Simulation summary

* MnRhSnO6 [P42nm]: r²SCAN+U sizes of spin moments (with spin-orbit coupling, Mn) 2.65 μB, sizes of spin moments (with spin-orbit coupling, Rh) 0.50 μB, net spin moment (with spin-orbit coupling) 2.01 μB per formula unit